Computed values

compound, space group, theory, result
ordered LuSb₀.₇₅P₀.₂₅, Pm3̄m, revTPSS, volume of the conventional unit cell (8 atoms) 206.4 Å³
SnAs2, P-3m1, DFT (r2SCAN), unit cell volume 67.59 Å³; number of atoms in the cell 3
Cu₂NiRh, R3̄m, DFT (r2SCAN), unit cell volume (hexagonal axes) 143.7 Å³; number of atoms in the cell 12
L12 Cu₃Au, -, DFT-PBEsol, cell volume V 51.94 Å³; number of atoms in the cell 4; volume per atom 12.99 Å³
Al₂AgPtTi₂, P6̄m2, EAM (force field), volume of the unit cell (6 atoms) 102.6 Å³
PbGaIr₂Li₄, I4̄2d, DFT-PBE, cell volume (32 atoms) 479.7 Å³
ScBa₂AsS₆, Fm3̄m, SevenNet-0 (machine-learned potential), unit cell volume 967.3 Å³; number of formula units Z 4; volume per atom 24.18 Å³
anatase (TiO₂), -, DFT (LDA), conventional cell volume 132.9 Å³; number of atoms in the cell 12
Zn₃BeS₄, P4̄3m, DFT-PBEsol, unit-cell volume (Z = 1) 142.9 Å³
MgLi₂SiS₂Te₂, C2, SG4, cell volume V (16 atoms) 382.9 Å³
Ir₂TaHf, Pm, DFT-PBEsol, volume of the conventional unit cell 67.13 Å³; number of formula units Z 1
In₅Hf₂, P4/mbm, DFT (r2SCAN), conventional cell volume 324.9 Å³; number of atoms in the cell 14
Ba3HfZrO7, Cmcm, DFT-PBEsol, volume of the conventional unit cell (Z = 4) 749.1 Å³
TiSi5C6, P3m1, PET-OMat-S (machine-learned potential), unit cell volume (12 atoms) 131.5 Å³
Al₂NiY₃Si₃, Amm2, DFT (r2SCAN), unit cell volume (18 atoms) 340.2 Å³; volume per atom 18.90 Å³
B2Al3As5, I-4m2, OFR2, unit-cell volume (20 atoms) 378.4 Å³
Ir3Sn3Si4, Im-3m, DFT-PBE, volume of the conventional unit cell (40 atoms) 705.2 Å³; volume per atom 17.63 Å³
AuAgNa₆O₂, Fm3̄m, BLYP+D3(BJ), volume of the unit cell 708.8 Å³; number of formula units Z 4
TiNbC, P4/nmm, mBEEF, conventional cell volume 80.36 Å³; number of formula units Z 2; volume per atom 13.39 Å³
VGaO₃, P2₁/m, r2SCAN+U, conventional cell volume 113.6 Å³; number of atoms in the cell 10
Ru₃Nb₂Y, P4/mmm, DFT-PBEsol, unit cell volume (Z = 1) 100.5 Å³
ZrSi₅Ge₆, Cm, vdW-DF-cx, volume of the unit cell (Z = 2) 508.9 Å³; volume per atom 21.21 Å³
Pd₃YbB₂, P6/mmm, DFT (r2SCAN), unit-cell volume 81.60 Å³; number of formula units Z 1
Ga₃CuNd, I4mm, DFT-PBEsol, unit cell volume (Z = 2) 180.6 Å³; volume per atom 18.06 Å³